{"formula": "SnP2Se6", "sg": "#146", "xc": "rev-vdW-DF2", "unit cell volume (hexagonal axes) [Å³]": 696.6, "number of atoms in the cell": 27}
{"formula": "Ni5CuSb2", "sg": "#166", "xc": "HSE06", "unit cell volume (hexagonal axes) [Å³]": 306.0, "number of atoms in the cell": 24, "volume per atom [Å³]": 12.75}
{"formula": "ScRh2Sn", "sg": "#123", "xc": "r2SCAN+rVV10", "unit cell volume [Å³]": 65.25, "number of atoms in the cell": 4}
{"formula": "thortveitite-type scandium disilicate", "xc": "r²SCAN", "unit cell volume (Z = 2) [Å³]": 254.5}
{"formula": "BaYb2SiO5", "sg": "I4/mcm", "xc": "r²SCAN", "unit cell volume [Å³]": 488.2, "number of formula units Z": 4}
{"formula": "W2PtPd3", "sg": "#25", "xc": "HISS", "unit cell volume [Å³]": 87.93, "number of formula units Z": 1}
{"formula": "ZnGePSb", "sg": "Cc", "xc": "CAM-B3LYP", "unit cell volume [Å³]": 384.3, "number of atoms in the cell": 16}
{"formula": "CrPd2Cu", "sg": "#123", "xc": "r²SCAN", "unit cell volume (4 atoms) [Å³]": 55.96, "volume per atom [Å³]": 13.99}
{"formula": "Cu2ZnSiTeS3", "sg": "Cm", "xc": "r²SCAN", "unit cell volume [Å³]": 317.0, "number of formula units Z": 2}
{"formula": "LiMnBi", "sg": "#129", "xc": "PBEsol", "remark": "not the ground state", "unit cell volume (6 atoms) [Å³]": 137.5}
{"formula": "InGaNSb", "sg": "#156", "xc": "PET-OMat-S (machine-learned potential)", "unit cell volume (Z = 2) [Å³]": 169.6}
{"formula": "Sr2Ru2Al", "sg": "#64", "xc": "r²SCAN", "unit cell volume [Å³]": 469.2, "number of formula units Z": 4}
{"formula": "AlB2-type yttrium diboride", "sg": "#191", "xc": "WC", "unit cell volume (Z = 1) [Å³]": 35.47}
{"formula": "CsKZrF6", "sg": "#149", "xc": "optB88-vdW", "unit cell volume [Å³]": 206.5, "number of atoms in the cell": 9, "volume per atom [Å³]": 22.94}
{"formula": "Ca2RhSn6", "sg": "#38", "xc": "r²SCAN", "unit cell volume [Å³]": 483.3, "number of atoms in the cell": 18}
{"formula": "indium antimonide (InSb)", "sg": "#141", "xc": "PBEsol", "unit cell volume [Å³]": 209.4, "number of formula units Z": 4}